Simulation summary

| Formula | Method | Remark | φBn [eV] | φBp [eV] |
|---|---|---|---|---|
| V3Sn on O-terminated diamond(001) | r2SCAN with HSE06 band edges | this method failed its lab check | 2.63 | 2.67 |
| MgCu2/ZnO(10-10) | r2SCAN with HSE06 band edges | this method failed its lab check | -0.02 | 2.52 |